DFT results

crystal  space group  functional  remark  result
Ti3AlC2  P63/mmc  r2SCAN  -  elastic constant C11 380 GPa; elastic constant C12 80.1 GPa; elastic constant C13 70.8 GPa; elastic constant C33 316 GPa; elastic constant C44 128 GPa
PdPS4  #2  r2SCAN+rVV10  -  elastic constant C44 16.7 GPa; elastic constant C55 10.4 GPa; elastic constant C66 10.5 GPa; elastic constant C14 -1.7 GPa; elastic constant C15 1.8 GPa; elastic constant C16 -0.9 GPa
NiNb4P  #124  r2SCAN  -  elastic constant C11 336 GPa; elastic constant C12 145 GPa; elastic constant C13 132 GPa; elastic constant C33 361 GPa; elastic constant C44 109 GPa; elastic constant C66 107 GPa
InPt2Ca2  #71  r2SCAN  -  elastic constant C11 159 GPa; elastic constant C12 83.4 GPa; elastic constant C13 56.5 GPa; elastic constant C22 169 GPa; elastic constant C23 38.9 GPa; elastic constant C33 101 GPa
W2Bi3SbO12  #1  r2SCAN  -  elastic constant C11 144 GPa; elastic constant C12 0.8 GPa; elastic constant C13 53.2 GPa; elastic constant C22 109 GPa; elastic constant C23 26.5 GPa; elastic constant C33 90.4 GPa
ordered SnAs0.5P0.5  #160  r2SCAN+rVV10  elastically unstable  elastic constant C11 78.7 GPa; elastic constant C12 21.5 GPa; elastic constant C13 4.3 GPa; elastic constant C33 22.4 GPa; elastic constant C44 -6.2 GPa; elastic constant C14 1.4 GPa
CaAg2RuF8  P2/m  r2SCAN  -  elastic constant C44 16.4 GPa; elastic constant C55 15.5 GPa; elastic constant C66 24.6 GPa; elastic constant C15 -8.9 GPa; elastic constant C25 -3.5 GPa; elastic constant C35 -7.3 GPa
Ba7Pt(BO3)6  R-3  r2SCAN  -  elastic constant C15 1.3 GPa
Pr2Co2Al  Immm  r2SCAN  -  elastic constant C44 22.4 GPa; elastic constant C55 13.1 GPa; elastic constant C66 31.0 GPa
Hg3K2Ge2S8  #41  r2SCAN+rVV10  -  elastic constant C44 13.5 GPa; elastic constant C55 13.2 GPa; elastic constant C66 12.6 GPa
Cu5Sc4La  #123  r2SCAN  -  elastic constant C11 125 GPa; elastic constant C12 63.7 GPa; elastic constant C13 64.6 GPa; elastic constant C33 139 GPa; elastic constant C44 39.1 GPa; elastic constant C66 53.8 GPa
MnMg3Cl8  #166  r2SCAN+U+rVV10  -  elastic constant C11 74.5 GPa; elastic constant C12 20.0 GPa; elastic constant C13 8.5 GPa; elastic constant C33 25.2 GPa; elastic constant C44 6.0 GPa; elastic constant C14 1.7 GPa